First-principles data

BaPt3Cu2 [P6/mmm]; PBEsol + SOC; critical temperature for superconductivity with Coulomb parameter μ* = 0.10 0.00 K; critical temperature for superconductivity with Coulomb parameter μ* = 0.16 0.00 K
HfRh4Zn2Al [P4/mmm]; r²SCAN; critical temperature for superconductivity with Coulomb parameter μ* = 0.10 0.00 K; critical temperature for superconductivity with Coulomb parameter μ* = 0.16 0.00 K
V6RhGa [Pm-3]; r²SCAN; critical temperature for superconductivity with Coulomb parameter μ* = 0.10 10 K; critical temperature for superconductivity with Coulomb parameter μ* = 0.16 5.3 K
Ca2Pd3Ge [R-3m]; r²SCAN; critical temperature for superconductivity with Coulomb parameter μ* = 0.10 0.00 K; critical temperature for superconductivity with Coulomb parameter μ* = 0.16 0.00 K
HfTi3N4 [Cmmm]; r²SCAN; critical temperature for superconductivity with Coulomb parameter μ* = 0.10 16 K; critical temperature for superconductivity with Coulomb parameter μ* = 0.16 9.4 K
YRu2Al2B [P4/mmm]; r²SCAN; critical temperature for superconductivity with Coulomb parameter μ* = 0.10 0.65 K; critical temperature for superconductivity with Coulomb parameter μ* = 0.16 0.00 K
L12 ScIr3 [Pm-3m]; r²SCAN; critical temperature for superconductivity with Coulomb parameter μ* = 0.10 9.3 K; critical temperature for superconductivity with Coulomb parameter μ* = 0.16 5.9 K
BaIr2In9 [P6/mmm]; PBEsol + SOC; critical temperature for superconductivity with Coulomb parameter μ* = 0.10 0.00 K; critical temperature for superconductivity with Coulomb parameter μ* = 0.16 0.00 K
In2Ti5N3 [R-3m]; r²SCAN; critical temperature for superconductivity with Coulomb parameter μ* = 0.10 5.0 K; critical temperature for superconductivity with Coulomb parameter μ* = 0.16 1.7 K
YVB4 [Pbam]; GGA-PBEsol; critical temperature for superconductivity with Coulomb parameter μ* = 0.10 0.00 K; critical temperature for superconductivity with Coulomb parameter μ* = 0.16 0.00 K
HfCuGe [I4/mmm]; PBEsol + SOC; critical temperature for superconductivity with Coulomb parameter μ* = 0.10 0.00 K; critical temperature for superconductivity with Coulomb parameter μ* = 0.16 0.00 K
Ba2PdPtIn4 [Amm2]; r²SCAN; critical temperature for superconductivity with Coulomb parameter μ* = 0.10 0.19 K; critical temperature for superconductivity with Coulomb parameter μ* = 0.16 0.00 K
Zr3Al2 [P42/mnm]; r²SCAN; critical temperature for superconductivity with Coulomb parameter μ* = 0.10 9.7 K; critical temperature for superconductivity with Coulomb parameter μ* = 0.16 6.5 K
CrSi2-type TaGe2; r²SCAN; critical temperature for superconductivity with Coulomb parameter μ* = 0.10 4.3 K; critical temperature for superconductivity with Coulomb parameter μ* = 0.16 1.9 K
BaZn2Si2 [I4/mmm]; r²SCAN; critical temperature for superconductivity with Coulomb parameter μ* = 0.10 0.11 K; critical temperature for superconductivity with Coulomb parameter μ* = 0.16 0.00 K
BaPtGe3 [I4mm]; r²SCAN; critical temperature for superconductivity with Coulomb parameter μ* = 0.10 0.64 K; critical temperature for superconductivity with Coulomb parameter μ* = 0.16 0.00 K
Ca5YZn6 [Cmmm]; r²SCAN; critical temperature for superconductivity with Coulomb parameter μ* = 0.10 0.86 K; critical temperature for superconductivity with Coulomb parameter μ* = 0.16 0.19 K